First-principles data

KNiCoCl6 (P312)
functional: r2SCAN+U+rVV10
m* of holes parallel to the (001) plane: 4.8 mₑ
hole effective mass along the c axis: 37 mₑ

BaIr2B2 (I4/mmm)
functional: HSE06 + SOC
Sa (undoped, 300 K): 7 μV K⁻¹
Sa (undoped, 600 K): 15 μV K⁻¹
Sa (undoped, 900 K): 19 μV K⁻¹
c-axis Seebeck coefficient αc (undoped, T = 300 K): -12 μV K⁻¹
c-axis Seebeck coefficient αc (undoped, T = 600 K): -23 μV K⁻¹
c-axis Seebeck coefficient αc (undoped, T = 900 K): -33 μV K⁻¹

orthorhombic Cu2GeSe3 (Imm2), (101) surface, ending in 3 Se over Ge
functional: r²SCAN
E_vac − EF: 5.90 eV

CaSn (Cmcm)
functional: r²SCAN
remark: metallic, and in good metals electrons carry most of the heat
electronic thermal conductivity κe at room temperature estimated using the Wiedemann-Franz law: 19 W/m·K
ratio of bulk modulus to shear modulus: 1.62
speed of longitudinal sound waves: 4.19 km/s
shear sound velocity: 2.44 km/s
average speed of sound: 2.70 km/s
Debye temperature TD: 258 K
minimal lattice thermal conductivity (k_min): 0.52 W/m·K

CrAs2 (P-6m2)
functional: BEEF-vdW
min. optical phonon freq. at Γ (imag. as negative): 160.6 cm⁻¹

CuMgF6 (P312)
functional: HSE06
computed direct gap Eg^dir: 1.80 eV

BaNiCo2F8 (P-1)
functional: HSE06
magnitude of the largest Co magnetic moment within atomic spheres: 2.58 Bohr magnetons
magnitude of the largest Ni magnetic moment within atomic spheres: 1.76 Bohr magnetons

Rh2SnP (P2_1/c)
functional: r²SCAN
ε2 at 3 eV excluding the intraband (Drude) term: 15
ε2 at 5 eV excluding the intraband (Drude) term: 12

Cs2HgBrCl3 (Immm)
functional: r2SCAN+rVV10
unsigned quadrupole coupling constant (QCC) of Br: 237 MHz
highest zero-field quadrupole resonance frequency of the Br nuclei: 118 MHz

BaHfSi3O9 (P-6c2)
functional: r²SCAN
conduction-band effective mass parallel to the ab plane: 0.85 mₑ
electron effective mass along the c axis: 0.47 mₑ

HfMnRu2 (P4/mmm)
functional: r²SCAN
shear modulus: 108 GPa
E: 274 GPa
Poisson's ratio (μ): 0.27
density: 11.9 g cm⁻³
modulus of hydrostatic compression: 201 GPa
universal anisotropy: 0.08

InGaZnO4 (R3m), P = 5 GPa
functional: r²SCAN
computed Eg (direct): 1.869 eV
measured: InGaZnO4 (R-3m) at ambient pressure: band gap = 3.5 eV (single crystal)

zinc-blende GaAs (F-43m), interstitial Be (Be_i) diffusion, +2 charge state
functional: HSE06
migration barrier in all three dimensions: 0.74 eV

Ba2SrLaSe4 (P2/m)
functional: r2SCAN+rVV10
stiffness coefficient c44: 42.4 GPa
stiffness coefficient c55: 41.2 GPa
stiffness coefficient c66: 29.9 GPa
stiffness coefficient c15: -16.0 GPa
stiffness coefficient c25: 16.6 GPa
stiffness coefficient c35: -0.2 GPa

PtCrSbO6 (P42nm)
functional: r2SCAN+U and PBEsol+U
frequency of the highest polar LO mode: 788 cm⁻¹

YGe2 (I4_1/amd)
functional: r²SCAN
density: 5.991 g cm⁻³
average distance from each atom to its closest neighbor: 2.703 angstrom
lattice constant a: 3.968 angstrom
unit cell dimension c: 16.48 angstrom
mean separation ⟨d⟩ between germanium and its 3 closest neighbors: 2.535 angstrom
measured: a = 4.06, c = 13.68 Å (ThSi2 type)